Simulation summary

Q: What does r2SCAN meta-GGA give for tetragonal AlC4Ti8 [I4/m]?
A: The unscreened Drude plasma frequency ħω_p is 2.70 eV, the minimum unscreened plasma energy over polarizations is 2.04 eV, the lowest plasmon frequency is 15.88 eV, the solar absorptivity of the opaque material is 50 %, the visible light transmittance of a 10 nm film is 28 % and the hyperbolic window width is 0.00 eV.

Task: estimate the r2SCAN+rVV10 result for LaCuI [P-3m1].
Answer: unscreened Drude plasma frequency ħω_p 2.09 eV, minimum unscreened plasma energy over polarizations 0.30 eV, lowest plasmon frequency 13.91 eV, solar absorptivity of the opaque material 63 %, visible light transmittance of a 10 nm film 69 % and hyperbolic window width 0.17 eV

Q: What does r2SCAN+U give for cubic Bi2Fe2O7 [Fd-3m]?
A: The unscreened Drude plasma frequency ħω_p is 1.87 eV, the lowest plasmon frequency is 9.41 eV, the solar absorptivity of the opaque material is 71 %, the visible light transmittance of a 10 nm film is 51 % and the mean imaginary part of the interband dielectric function from 800 to 2500 nm is 8.3.

Q: What does r2SCAN meta-GGA give for tetragonal Pd9ScZr2 [P4/mmm]?
A: The unscreened Drude plasma frequency ħω_p is 3.54 eV, the minimum unscreened plasma energy over polarizations is 3.36 eV, the lowest plasmon frequency is 9.29 eV, the solar absorptivity of the opaque material is 45 %, the visible light transmittance of a 10 nm film is 7 % and the hyperbolic window width is 0.00 eV.

Task: estimate the r2SCAN meta-GGA result for cubic AuH3Ti3 [Pm-3n].
Answer: unscreened Drude plasma frequency ħω_p 3.30 eV, lowest plasmon frequency 12.99 eV, Q_LSP (−ε′/ε″) at 633 nm 0.04, solar absorptivity of the opaque material 43 %, visible light transmittance of a 10 nm film 24 % and mean imaginary part of the interband dielectric function from 800 to 2500 nm 36

Task: estimate the r2SCAN meta-GGA result for CaMgZn4 [F-43m].
Answer: unscreened Drude plasma frequency ħω_p 6.23 eV, lowest plasmon frequency 11.42 eV, Q_LSP (−ε′/ε″) at 633 nm 0.47, solar absorptivity of the opaque material 24 %, visible light transmittance of a 10 nm film 14 % and mean imaginary part of the interband dielectric function from 800 to 2500 nm 48

Task: estimate the r2SCAN meta-GGA result for CaCu9Al4 [I4/mcm].
Answer: unscreened Drude plasma frequency ħω_p 4.54 eV, minimum unscreened plasma energy over polarizations 4.20 eV, lowest plasmon frequency 13.37 eV, Q_LSP (−ε′/ε″) at 633 nm 0.99, solar absorptivity of the opaque material 26 % and visible light transmittance of a 10 nm film 34 %

Task: estimate the r2SCAN meta-GGA result for tetragonal Pt9SbZr2 [P4/mmm].
Answer: unscreened Drude plasma frequency ħω_p 2.17 eV, minimum unscreened plasma energy over polarizations 1.35 eV, lowest plasmon frequency 12.89 eV, solar absorptivity of the opaque material 43 %, visible light transmittance of a 10 nm film 13 % and hyperbolic window width 0.00 eV

Task: estimate the r2SCAN meta-GGA result for hexagonal AsSbTiZr [P-6m2].
Answer: unscreened Drude plasma frequency ħω_p 2.13 eV, minimum unscreened plasma energy over polarizations 1.75 eV, lowest plasmon frequency 17.96 eV, solar absorptivity of the opaque material 48 %, visible light transmittance of a 10 nm film 27 % and hyperbolic window width 0.00 eV

Q: What does r2SCAN meta-GGA give for Sc2ZrIr [Pnma]?
A: The unscreened Drude plasma frequency ħω_p is 2.21 eV, the minimum unscreened plasma energy over polarizations is 1.79 eV, the lowest plasmon frequency is 14.55 eV, the Q_LSP (−ε′/ε″) at 633 nm is 0.07, the solar absorptivity of the opaque material is 46 % and the visible light transmittance of a 10 nm film is 28 %.

Q: What does r2SCAN meta-GGA give for hexagonal Bi3Sc3Zr2 [P63/mcm]?
A: The unscreened Drude plasma frequency ħω_p is 2.88 eV, the minimum unscreened plasma energy over polarizations is 2.36 eV, the lowest plasmon frequency is 16.19 eV, the solar absorptivity of the opaque material is 51 %, the visible light transmittance of a 10 nm film is 32 % and the hyperbolic window width is 0.00 eV.

Task: estimate the r2SCAN meta-GGA result for hexagonal Al3CuGa2Y3 [P-62m].
Answer: unscreened Drude plasma frequency ħω_p 3.32 eV, minimum unscreened plasma energy over polarizations 2.81 eV, lowest plasmon frequency 14.29 eV, solar absorptivity of the opaque material 44 %, visible light transmittance of a 10 nm film 22 % and hyperbolic window width 0.00 eV

Q: What does r2SCAN meta-GGA give for orthorhombic In4IrPtY2 [Amm2]?
A: The unscreened Drude plasma frequency ħω_p is 4.06 eV, the minimum unscreened plasma energy over polarizations is 3.88 eV, the lowest plasmon frequency is 12.75 eV, the solar absorptivity of the opaque material is 45 %, the visible light transmittance of a 10 nm film is 25 % and the hyperbolic window width is 0.00 eV.

Q: What does r2SCAN meta-GGA give for trigonal BaCaGa2Zn2 [P-3m1]?
A: The unscreened Drude plasma frequency ħω_p is 3.58 eV, the minimum unscreened plasma energy over polarizations is 3.23 eV, the lowest plasmon frequency is 10.85 eV, the Q_LSP (−ε′/ε″) at 633 nm is 0.02, the solar absorptivity of the opaque material is 46 % and the visible light transmittance of a 10 nm film is 26 %.

Task: estimate the r2SCAN meta-GGA result for orthorhombic HoPt [Pnma].
Answer: unscreened Drude plasma frequency ħω_p 4.09 eV, minimum unscreened plasma energy over polarizations 3.33 eV, lowest plasmon frequency 13.26 eV, solar absorptivity of the opaque material 44 %, visible light transmittance of a 10 nm film 33 % and hyperbolic window width 0.00 eV

Q: What does r2SCAN meta-GGA give for monoclinic Ag6AlGaSr2 [C2/m]?
A: The unscreened Drude plasma frequency ħω_p is 3.83 eV, the minimum unscreened plasma energy over polarizations is 3.67 eV, the lowest plasmon frequency is 8.11 eV, the Q_LSP (−ε′/ε″) at 633 nm is 0.79, the solar absorptivity of the opaque material is 30 % and the visible light transmittance of a 10 nm film is 33 %.